DFT results

1. ordered In0.5Ga0.5F3 [R-3]: r2SCAN, with faces that PET-OMat relaxed and DFT didn't E_f of a 5 nm particle (ML-relaxed slabs, no DFT relaxation) -2.793 eV per atom
2. HgInMgPd3 [P3m1]: r²SCAN net spin moment 0.0 μ_B/atom
3. pyrite-type O2Zn: r²SCAN cell volume per atom 10 Å³/atom
4. AgTaTe3 [Cmcm]: r2SCAN+rVV10 cell volume per atom 26 Å³/atom
5. LiSnF3 [R3m]: r²SCAN D_calc 4.53 g/cm3, energy above the convex hull of competing phases 14 meV/atom, E_coh per atom 4.19 eV per atom
6. CaCs2F2H2 [I4/mmm]: r2SCAN+rVV10 D_calc 3.88 g/cm3, energy above the convex hull of competing phases 26 meV/atom, E_coh per atom 3.46 eV per atom
7. AgLuS2 [I41md]: r2SCAN+rVV10 computed smallest valence-to-conduction band separation at the same k-point 2.65 eV
8. La4Eu3Rh4Te5 [R-3m]: GGA-PBE D_calc 7.16 g/cm3, energy above the convex hull of competing phases 16 meV/atom, DOS(EF) 0.37 per eV per atom
9. O7Tl2U2 [Imma], nitrogen atom occupying an oxygen lattice site (NO): the study of a defect (r2SCAN, against HSE06's band edges) E_f(defect) at EF = (EV + EC)/2 for the most favorable chemical potentials 3.80 eV
10. FNbO2 [Imma]: r2SCAN with independent particles and HSE06's gap independent-particle electronic dielectric constant 4.55, spread of the absorption onset energy E_onset between polarisations 1.19 eV, maximum theoretical power conversion efficiency (PCE) of a solar absorber layer 500 nm thick 4.2 %, absorption coefficient at 589 nm 0.00 per μm
11. GaInMg5 [P4/mmm]: r2SCAN, for the best-conducting or the mean polarisation (remark: above a zero of ε1 at 0.86 eV that is too damped to count) lowest plasmon energy for the most conductive or the average polarisation 11.79 eV
12. Sc4SeS3 [Pm-3m]: GGA-PBEsol formation energy -1.9 eV per atom
13. ordered WSe1.5Te0.5 [P21/m], free-standing 2D crystal, layer count 1: PET-MAD-S 1.6+D3(BJ) (machine-learned potential) cleavage energy Ecl 0.4 J m-2
14. CaGaGeH [P3m1]: GGA-PBEsol c33 69.85 GPa, c44 39.36 GPa, Hill-averaged Poisson ratio 0.194, aggregate compressional wave velocity VP 5.016 km/s, transverse elastic wave velocity in the polycrystal 3.090 km/s, θD^el 395.0 K
15. fcc Ca, 0.5 GPa: r²SCAN EPC constant λ 0.128, conduction-electron mean free path at 300 K 22.94 nm
16. Al5Ni [P4/mmm]: GGA-PBEsol bulk modulus B0 100 GPa